Calculated properties

## amorphous Si59Sr34B7 oxynitride with 14% N
r2SCAN results
remark: a learned potential made the glass
static dielectric constant: 8.434

## amorphous 50MgO–50SiO2 (mol%)
r2SCAN results
remark: a learned potential made the glass
static dielectric constant: 6.89

## amorphous 75Ta2O5–25Al2O3 (mol%)
r2SCAN results
remark: a learned potential made the glass
static dielectric constant: 15.7

## a-Si0.7B0.3O1.611N0.159
r2SCAN results
remark: a learned potential made the glass
static dielectric constant: 4.045